1. monoclinic NiP2 (C2/c): LAK unit cell volume 185.5 Å³, number of formula units Z 4, volume per atom 15.46 Å³
2. La$_{6}$Al$_{2}$CO (Fm$\bar{3}$m, No. 225): DFT (PBEsol) cell volume V (40 atoms) 1033 Å³